TbHoNCl3 (C2/m) | r²SCAN+rVV10 | electron mass (along b) 0.92 m_e | electron mass (at 14° from a) 1.4 m_e | electron mass (at 14° from the normal to the ab plane) 4.3 m_e
Th$_2$TiN$_4$ (Cmce) | r2SCAN | electron mass (along a) 0.19 m_e | electron mass (along c) 0.21 m_e | electron mass (along b) 9.7 m_e
KNd(SO4)2 (P-1) | r2SCAN | electron mass (at 3° from [10−1]) 2.0 m_e | electron mass (at 23° from [101]) 16 m_e
Cu2S5Sr2U (C2/m, no. 12) | r2SCAN | electron mass (at 20° from the normal to the ab plane) 2.2 m_e | electron mass (along b) 3.9 m_e | electron mass (at 20° from a) 8.7 m_e